crystal	theory	remark	electron barrier height [eV]	hole barrier height [eV]
Ta3B2(100) (P4/mbm)/TiPtGe(110) (F-43m)	r2SCAN+rVV10 with HSE06 band edges	this method failed a lab check: a barrier's change between two metals on one substrate	1.11	0.39